First-principles data

* InN(11-20) [P6_3mc]/GeO2(110) [P4_2/mnm] junction: r2SCAN+rVV10 with HSE06 band edges valence offset (film less substrate) 1.31 eV, conduction offset (film less substrate) -1.76 eV
* RbVOF3 (space group Pbam): r2SCAN+U shifted to the HSE06 gap onset of direct absorption at 1 per μm 4.38 eV, computed onset above band gap 0.00 eV, onset of direct absorption at 10 per μm 5.77 eV, direct absorption at 589 nm 0.00 per μm, efficiency of an ideal solar cell 0.5 μm thick by direct absorption 0.0 %
* NaCl(100) [Fm-3m]/CaS(100) [Fm-3m] junction: r2SCAN+rVV10 with HSE06 band edges valence offset (film less substrate) -2.65 eV, conduction offset (film less substrate) 0.637 eV
* orthorhombic ZnV3 (space group Cmmm), (001) face: r2SCAN meta-GGA surface energy 2.0 J/m2
* monoclinic TiNiCu2O4 (space group P2/m), gap: HSE06, wavelength: 589, thickness: 500: r2SCAN+U with independent particles and HSE06's gap, where absorption reaches 1 per μm (remark: by direct transitions alone, 0.12 eV above the indirect gap) photon energy at which absorption reaches 1 per μm 2.26 eV
* orthorhombic Zn3RhNi2 (space group Cmmm): r2SCAN meta-GGA interband ε2 (0.5 eV) 32, interband ε2 (0.75 eV) 36, interband ε2 (1 eV) 36, interband ε2 (1.25 eV) 29, interband ε2 (1.5 eV) 25, interband ε2 (2 eV) 18
* tetragonal Al5N4As (space group I-4m2): PET-OMAD-S (machine-learned potential) lowest optical phonon at the zone centre (negative if imaginary) 107.1 cm⁻¹
* RuHBr4 (space group C2/c): r2SCAN+rVV10 volume 28 Å³/atom
* sphalerite-type CdTe, In_Cd-V_Te complex: HSE06 hybrid DFT binding energy (positive if they attract) (Fermi level at the valence band's top) -0.92 eV, binding energy (positive if they attract) (Fermi level at mid-gap) -0.13 eV, binding energy (positive if they attract) (Fermi level at the conduction band's bottom) 0.73 eV, binding energy (positive if they attract) (between neutral defects) 0.62 eV
* cubic NiPbRb2F6 (space group Fm-3m): r2SCAN+U Neel temperature 8.3 K, mean field temperature 11 K, Curie Weiss temperature -14 K, magnon bandwidth 3.3 meV
* Mg5HfPd6 (space group Immm): r2SCAN meta-GGA nearest neighbours (Hf–Pd) 2.72 Å, nearest neighbours (Mg–Pd) 2.74 Å
* TiV2O4 (space group Imma), start: r²SCAN+U: spin-polarised G0W0@r2SCAN+U (with PBEsol+U's spin-orbit coupling added) splitting of the conduction edge between the spins by G0W0 from r2SCAN+U with spin-orbit coupling 0.21 eV, margin from the conduction edge up to the lowest empty d level by G0W0 from r2SCAN+U with spin-orbit coupling 0.00 eV
* hexagonal GaNiEr3S7 (space group P6_3): r2SCAN meta-GGA mean spins with what they induce (Ni) 1.91 μB
* orthorhombic ZrSr7N6 (space group Pbcn): r2SCAN shifted to the HSE06 gap computed onset above band gap 0.34 eV, onset of direct absorption at 10 per μm 3.08 eV, direct absorption at 589 nm 0.34 per μm, efficiency of an ideal solar cell 0.5 μm thick by direct absorption 15.7 %
* orthorhombic perovskite AlScO3, point defect Mn_Sc, 1 out of 8: DSH (remark: doubtful) computed widest gap near the Fermi level 4.434 eV
* AlZr (space group P4/nmm): GGA-PBEsol resistivity times mean free path, ρλ (in the basal plane) 7.558 10⁻¹⁶ Ω m², resistivity times mean free path, ρλ (along c) 19.99 10⁻¹⁶ Ω m²
* tetragonal PdRhTi2 (space group I4/mmm): r2SCAN meta-GGA interband ε2 (3 eV) 17, interband ε2 (5 eV) 12
* orthorhombic WHfV2S8 (space group Pmm2), keeping the V2TiWS8 lattice: r2SCAN+D3(BJ) density of states within about 0.4 eV of the Fermi level 0.330 states/eV per atom, spin polarisation near the Fermi level 25.72 %, largest spin moment on one atom 0.919 μB
* tetragonal IrFe4Hf5 (space group P4/mmm): r2SCAN meta-GGA elastic constant (C11) 297 GPa, elastic constant (C12) 98.4 GPa, elastic constant (C13) 106 GPa, elastic constant (C33) 303 GPa, elastic constant (C44) 66.6 GPa, elastic constant (C66) 70.5 GPa
* orthorhombic CaCu2GeS2Te2 (space group Fmm2): SevenNet-l3i5 (machine-learned potential) lowest optical phonon at the zone centre (negative if imaginary) 36.27 cm⁻¹
* tetragonal Ti3Ag2La2O10 (space group I4/mmm): r2SCAN shifted to the HSE06 gap refractive index at 589 nm (across c) 2.28, refractive index at 589 nm (along c) 2.36
* monoclinic LaBa2SbO6 (space group C2/m), p-type carriers: r2SCAN with spin–orbit coupling (remark: The holes are so heavy that they may hop rather than move in bands, which the calculation assumes) Seebeck coefficient at 300 K (doping 1e+18 per cm³) 801 μV/K, Seebeck coefficient at 300 K (doping 1e+19 per cm³) 603 μV/K, Seebeck coefficient at 300 K (doping 1e+20 per cm³) 404 μV/K, Seebeck coefficient at 300 K (doping 1e+21 per cm³) 204 μV/K
* tetragonal CoRbC4O4 (space group I-4): DD-PBE0 computed band gap 6.7 eV
* CrB-type YGe, ε_biax = -1.6% in the (001) plane: PET-OMAD-S (machine-learned potential) energy relative to the unstrained cell 5.589 meV/atom, mean in-plane stress, positive in tension -2.561 GPa